Simulation summary

MACE-MPA-0 (machine-learned potential) run on cementite-type trinickel carbide finished: cell volume = 149.0 Å³, number of formula units Z = 4, volume per atom = 9.312 Å³
optB88-vdW run on anatase titanium(IV) oxide finished: cell volume = 139.3 Å³, number of atoms in the cell = 12, volume per atom = 11.61 Å³
SevenNet-l3i5 (machine-learned potential) run on Al2RhNi (#156) finished: cell volume = 57.72 Å³, number of atoms in the cell = 4, volume per atom = 14.43 Å³
PET-OMAD-S (machine-learned potential) run on Ta2NbGe6 (C222) finished: cell volume (18 atoms) = 284.9 Å³
vdW-DF-cx run on Mg2Cd2SeTe3 (#160) finished: cell volume (hexagonal axes) = 792.8 Å³, number of formula units Z = 3
DFT-r2SCAN run on ZnMo2C (#187) finished: cell volume = 51.96 Å³, number of atoms in the cell = 4
DFT-PBEsol run on Li2AuSb (F-43m) finished: cell volume = 275.5 Å³, number of atoms in the cell = 16
DFT-r2SCAN run on MgLiKO2 (#12) finished: cell volume (20 atoms) = 258.6 Å³